Q: What does r2SCAN give for a-Ta-Nb-Al (23 at.% Nb and 18 at.% Al, balance Ta) (remark: a learned potential made the glass)?
A: The gravimetric density is 12.273 g/cm3, the mean coordination is 12.613, the average bond length d_avg is 2.960 Å and the formation energy per atom is 0.027 eV per atom.

Task: estimate the r2SCAN result for rhombohedral Be4HgSeTe4 (No. 160).
Answer: volumetric mass density 5.75 g/cm3, formation energy with respect to competing phases 81 meV atom⁻¹ and energy of cohesion 3.15 eV per atom

Q: What does r2SCAN+rVV10 give for trigonal LiMgNaTe2 (No. 156)?
A: The volumetric mass density is 3.72 g/cm3, the formation energy with respect to competing phases is -15 meV atom⁻¹ and the energy of cohesion is 3.04 eV per atom.

Task: estimate the r2SCAN result for cubic O7Tc2Y2 (No. 227).
Answer: volumetric mass density 6.04 g/cm3, formation energy with respect to competing phases -30 meV atom⁻¹ and energy of cohesion 6.44 eV per atom

When AlNb3 (Pm-3n) is measured, the density is 7.3 g/cm³ (A15).
Q: What does r2SCAN+rVV10 give for A15 AlNb3 (No. 223)?
A: The volumetric mass density is 7.34 g/cm3, the energy of cohesion is 6.23 eV per atom and the density of states at the Fermi level is 1.625 per eV per atom.

Task: estimate the r2SCAN+rVV10 result for rhombohedral As4HgIn4Se (No. 160).
Answer: volumetric mass density 6.09 g/cm3, formation energy with respect to competing phases 10 meV atom⁻¹ and energy of cohesion 2.97 eV per atom

Q: What does PBEsol give for monoclinic Cu2HfTe3 (No. 11)?
A: The volumetric mass density is 8.063 g/cm3, the average distance from each atom to its closest neighbor is 2.585 Å, the lattice parameter a is 6.512 Å, the unit cell dimension b is 3.973 Å, the c is 10.96 Å and the angle β between the conventional lattice vectors a and c is 90.82 deg.

Task: estimate the r2SCAN+rVV10 result for non-crystalline zirconium lanthanum oxide (Zr0.95La0.05O1.975) (remark: a learned potential made the glass).
Answer: gravimetric density 5.569 g/cm3, Young modulus 135.945 GPa, average number of nearest neighbors per cation 6.640, average bond length d_avg 2.158 Å and formation energy per atom -3.671 eV per atom

Task: estimate the r2SCAN result for VCrB2 (Amm2).
Answer: volumetric mass density 6.03 g/cm3, formation energy with respect to competing phases 1 meV atom⁻¹, energy of cohesion 5.80 eV per atom and density of states at the Fermi level 0.55 per eV per atom

Q: What does r2SCAN give for Mg2MnRuN4 (P4/mmm)?
A: The volumetric mass density is 5.75 g/cm3, the formation energy with respect to competing phases is 253 meV atom⁻¹, the energy of cohesion is 4.38 eV per atom and the density of states at the Fermi level is 0.24 per eV per atom.

Q: What does r2SCAN give for cubic P4Pa3 (No. 220)?
A: The volumetric mass density is 9.52 g/cm3, the formation energy with respect to competing phases is -27 meV atom⁻¹, the energy of cohesion is 6.03 eV per atom and the density of states at the Fermi level is 1.37 per eV per atom.

Q: What does LDA give for monoclinic Hf5N5Sc (No. 12)?
A: The volumetric mass density is 12.63 g/cm3, the formation energy with respect to competing phases is 4 meV atom⁻¹ and the density of states at the Fermi level is 0.32 per eV per atom.

Q: What does r2SCAN+rVV10 give for amorphous Al62B38 oxynitride with 49% N (remark: a learned potential made the glass)?
A: The gravimetric density is 2.773 g/cm3, the Young modulus is 163.600 GPa, the average number of nearest neighbors per cation is 3.795, the average bond length d_avg is 1.728 Å and the formation energy per atom is -2.022 eV per atom.

Q: What does r2SCAN give for orthorhombic Cu4Sn4Tm3 (No. 71)?
A: The volumetric mass density is 9.35 g/cm3.

Q: What does r2SCAN+D3(BJ) give for orthorhombic CdGe2MgO4 (No. 25)?
A: The volumetric mass density is 5.019 g/cm3, the average distance from each atom to its closest neighbor is 1.967 Å, the lattice parameter a is 3.208 Å, the unit cell dimension b is 8.012 Å, the c is 4.454 Å and the avg. NN distance at the Ge site (4 neighbors) is 2.038 Å.

Q: What does r2SCAN give for orthorhombic Ga2Ge2S7 (No. 36)?
A: The volumetric mass density is 3.35 g/cm3, the formation energy with respect to competing phases is 23 meV atom⁻¹ and the energy of cohesion is 3.67 eV per atom.

Q: What does r2SCAN+rVV10 give for monoclinic Cu4ErGe4Y3 (No. 6)?
A: The volumetric mass density is 7.28 g/cm3, the formation energy with respect to competing phases is 3 meV atom⁻¹ and the density of states at the Fermi level is 0.19 per eV per atom.

Task: estimate the r2SCAN result for tetragonal O2TlZr2 (No. 139).
Answer: volumetric mass density 8.63 g/cm3, formation energy with respect to competing phases 91 meV atom⁻¹, energy of cohesion 6.06 eV per atom and density of states at the Fermi level 0.41 per eV per atom

Q: What does r2SCAN+rVV10 give for tetragonal SbSeTl2 (No. 123)?
A: The volumetric mass density is 9.06 g/cm3, the formation energy with respect to competing phases is 202 meV atom⁻¹, the energy of cohesion is 2.67 eV per atom and the density of states at the Fermi level is 0.38 per eV per atom.

Task: estimate the r2SCAN result for hexagonal C2MoSi (No. 186).
Answer: volumetric mass density 5.95 g/cm3, formation energy with respect to competing phases 369 meV atom⁻¹ and energy of cohesion 6.24 eV per atom

Task: estimate the r2SCAN+U result for monoclinic CuDy2KO4 (No. 10).
Answer: volumetric mass density 6.50 g/cm3 and formation energy with respect to competing phases 77 meV atom⁻¹

Task: estimate the a learned potential result for amorphous As12Ga11Ge11Se34.3Te31.7.
Answer: specific mass 4.831 g/cm3, number density (ρN) 31.56 atoms/nm³ and mean coordination number ⟨r⟩ 2.684

Q: What does r2SCAN+rVV10 give for non-crystalline hafnium aluminum silicon oxide (Al/(Hf+Al+Si) = 0.28, Si/(Hf+Al+Si) = 0.24) (remark: a learned potential made the glass)?
A: The gravimetric density is 6.203 g/cm3, the Young modulus is 132.162 GPa, the average number of nearest neighbors per cation is 5.324, the average bond length d_avg is 1.949 Å and the formation energy per atom is -3.385 eV per atom.

Q: What does r2SCAN give for tetragonal Al2BLaRu2 (No. 123)?
A: The volumetric mass density is 6.68 g/cm3, the formation energy with respect to competing phases is -29 meV atom⁻¹, the energy of cohesion is 5.67 eV per atom and the density of states at the Fermi level is 0.32 per eV per atom.